Computed values

IrRhAl₂ (space group No. 123) | DFT-LDA | volume of the unit cell (Z = 1) 52.07 Å³
PbFeO(BO₃) (space group No. 62) | DFT (r2SCAN) | cell volume 369.0 Å³ | number of atoms in the cell 28